Computed values

| formula | space group | system | theory | remark | result |
|---|---|---|---|---|---|
| C₃₆H₁₆N₄O₂ | P1̄ | - | r2SCAN+rVV10 | - | electron band mass 2.90 m₀ |
| W₃GeSi₅ | I4mm | - | HSE | - | calculated band gap Eg 0.00 eV |
| magnesium tantalate (MgTa₂O₆) | Pbcn | Hᵢ defect, growth conditions most conducive to defect formation | r2SCAN with HSE06 band edges | - | formation energy at the VBM for charge state +1 -2.50 eV; formation energy at the VBM for charge state 0 2.09 eV; formation energy at the VBM for charge state -1 6.99 eV |
| Fe₁₁MoY | Imm2 | - | r²SCAN | - | EFG Vzz (Y) 1.35 ×10²¹ V/m²; Y quadrupolar asymmetry parameter ηQ 0.24; EFG Vzz (Mo) 6.52 ×10²¹ V/m²; Mo quadrupolar asymmetry parameter ηQ 0.91; Mo quadrupolar coupling magnitude 3.47 MHz; max. NQR freq. (Mo) 0.931 MHz |
| Y₃RbTe₄ | P6₃/mmc | - | r2SCAN+rVV10 | - | lowest plasma energy ħω_p over all polarisations 0.94 eV; intermediate-to-maximum principal plasma frequency ratio 1; solar absorptance αs (flat surface) 60 %; −Re(ε)/Im(ε) at a wavelength of 300 nm 0.00 |
| PtTeSe/PdS₂ van der Waals heterostructure | - | - | HSE06 with r2SCAN's spin-orbit shift | - | calculated band gap of PdS₂ 2.214 eV; calculated band gap of PtTeSe 1.131 eV |
| α-vanadium oxysulfate | - | - | r2SCAN+U+rVV10 | - | Pugh ratio (K/G) 1.08; longitudinal acoustic velocity 6.26 km/s; sound velocity vT (shear mode) 4.03 km/s; average elastic wave velocity vm 4.43 km/s; ΘD 593 K; minimum lattice thermal conductivity 1.6 W/(m·K) |
| MgAgAs-type PtErSb | - | - | r2SCAN + spin-orbit coupling | The undoped crystal's own electrons and holes change the coefficient by 10 μV/K or more up to 10¹⁸ per cm³ at 300 K, up to 10¹⁹ at 600 K and up to 10¹⁹ at 900 K, and the second set's often at heavier doping and lower temperature too. Those values hang on the gap, and on giving electrons and holes the same relaxation time. In the DFT code and without spin-orbit coupling, HSE06 gives these bands a gap of 0.67 eV | intrinsic Seebeck coefficient at 300 K with DOS scattering -163 μV K⁻¹; intrinsic Seebeck coefficient at 600 K with DOS scattering -94 μV K⁻¹; intrinsic Seebeck coefficient at 900 K with DOS scattering -77 μV K⁻¹ |
| orthorhombic tridymite (silicon dioxide) | C222₁ | +1.6% (010) biaxial strain | r²SCAN | - | strain energy 0.345 meV per atom; avg. in-plane stress (+ = tension) 0.557 GPa |
| MoSe₂ (0001) with an orthorhombic BaTiO₃ (100) overlayer | - | - | r2SCAN+rVV10 | - | separation work 0.521 J/m^2; d_min (film–substrate) 2.98 Å |
| calcite-type indium orthoborate | - | T/K = 300 | r²SCAN | - | lattice thermal conductivity along the a axis 17 W/(m·K); lattice thermal conductivity along [010] 17 W/(m·K); κL along c 17 W/(m·K) |
| Re (101̄0)–single-layer ZrSe₃ interface | - | - | r2SCAN+rVV10 | the sheet didn't stay whole | unrelaxed W_sep 3.414 J/m^2; vertical distance between the monolayer and the surface 1.842 Å; contact work function 4.817 eV; shift of the vacuum level caused by the 2D overlayer 0.214 eV |